Calculated properties

CsInP (C2/m); r²SCAN; crystal density: 4.89 g/cm^3; energy relative to competing phases: -45 meV per atom; atomisation energy per atom: 2.69 eV per atom
Cs2MgBr2Cl2 (#139); HSE06; ΔH_f: -2.00 eV per atom
SrPd2CuGa4 (#166); r²SCAN; real part of the dielectric function at 633 nm: -7.4; imaginary permittivity ε″ at 633 nm: 16
In3Sb2Te (010) (#71); r2SCAN+rVV10; workfunction: 4.58 eV
CoAs (21-30) (#194); r2SCAN+rVV10; surface energy σ: 1.60 J/m^2
Ca5Au4In (110) (#123), slab thickness = 10.1 Å; HSE06 (remark: doubtful: it includes the strain energy of another functional's geometry); surface energy σ: 0.58 J/m^2
SrMgSi (Pnma); r²SCAN; unit-cell edge length a: 7.815 Å; b-axis length: 4.605 Å; unit cell dimension c: 8.446 Å; crystal density: 3.059 g/cm^3; average nearest-neighbour interatomic distance: 2.939 Å
Li2Cd2PSb (#160); SevenNet-l3i5 (machine-learned potential); lowest q = 0 optical phonon frequency ν_opt (minus sign if imaginary): 39.60 1/cm